{"formula": "K(H2S)(SH)", "sg": "Cmc2_1", "xc": "r²SCAN+rVV10", "DOS effective mass m*_DOS (holes) [m0]": 4.1, "effective density of states in the valence band at 300 K [per cm³]": 2.1e+20, "valence-band separation Ev1 − Ev2 [eV]": 0.10}
{"formula": "C14H16MnN2O6", "sg": "P2_1/c", "xc": "r²SCAN+rVV10", "DOS effective mass m*_DOS (holes) [m0]": 11, "effective density of states in the valence band at 300 K [per cm³]": 9.2e+20, "energy separation to the next valence band of the same spin [eV]": 0.00, "energy distance to the opposite-spin VBM [eV]": 2.21}